rock-salt MgSe by r²SCAN -> per-axis u_rms of Mg at T = 0 K 6.2 pm, per-axis u_rms of Mg at T = 300 K 10.8 pm, per-axis u_rms of Se at T = 0 K 4.3 pm, per-axis u_rms of Se at T = 300 K 9.1 pm